Calculated properties

Q: What does PET-OMat-S (machine-learned potential) give for ordered LaP₀.₇₅Sb₀.₂₅ (No. 65)?
A: The G_VRH is 35.87 GPa, the Young's modulus (Voigt–Reuss–Hill average) is 90.71 GPa, the Poisson's ratio νH in the Hill approximation is 0.265, the polycrystalline P-wave velocity is 4.543 km s⁻¹, the transverse acoustic velocity vT in polycrystalline form is 2.571 km s⁻¹ and the Debye temperature ΘD from the average sound velocity is 275.6 K.

Task: estimate the DFT-HSE06 result for the Feᵢ defect in amorphous N-Si (42.9 at.% Si, balance N) (avg. over sites) (remark: this method failed its lab check in oxides; a learned potential made the glass).
Answer: (+1/+2) defect level above the top of the valence band 1.80 eV, (+1/+2) defect level below the bottom of the conduction band 2.41 eV, (0/+1) defect level above the top of the valence band 2.71 eV and (0/+1) defect level below the bottom of the conduction band 1.50 eV

Q: What does DFT-r2SCAN give for BiPt₉Sn₂ (No. 123)?
A: The DOS at EF with SOC is 0.37 per eV per atom.

Q: What does DFT-r2SCAN give for BiIrO₆Sn (No. 163)?
A: The unscreened plasma frequency is 1.28 eV, the rms Fermi velocity ⟨v_F²⟩^(1/2) is 1.53 ×10⁵ m/s, the resistivity–mean free path product (ρλ) is 50.7 ×10⁻¹⁶ Ω m² and the spin polarization of the current is -96 %.

Task: estimate the DFT-r2SCAN result for Au₂SbSr (No. 63).
Answer: cell volume per atom 24.2 A^3/atom

Task: estimate the r2SCAN+rVV10 result for half-Heusler HfPtSn.
Answer: mass per unit volume 12.96 g cm⁻³, E_compound − E_competing phases -218 meV per atom and atomisation energy per atom 6.50 eV atom⁻¹

Q: What does DFT-HSE06 give for HfSSe₃Sn (No. 8) (remark: doubtful: it includes the strain energy of another functional's geometry)?
A: The formation energy per atom is -0.92 eV atom⁻¹.

Q: What does DFT-r2SCAN give for Co₅LiSe₈ (No. 216)?
A: The lithium electric field gradient (Vzz) is 0.00 ×10²¹ V/m².

Q: What does r2SCAN+rVV10 give for W₂B(211)/NdS₂(100)?
A: The closest atomic contact across the interface is 2.44 angstrom and the interface dipole potential is 0.29 eV.

Task: estimate the DFT-r2SCAN result for AuCa₂N (No. 166).
Answer: per-atom electron population of the occupied Au(5d) states 9.9, barycentre of the filled part of the Au 5d band referenced to the valence band edge Ev -3.20 eV, per-atom electron population of the occupied N(2p) states 4.8 and barycentre of the filled part of the N 2p band referenced to the valence band edge Ev -0.37 eV

Task: estimate the DFT-r2SCAN result for Bi₂O₆Ru (No. 136).
Answer: magnetic moment per atom 0.00 μB per atom

Q: What does DFT-r2SCAN give for the Ag₄Ga₄Sr₃(100) surface (No. 71)?
A: The work function Φ is 3.31 eV.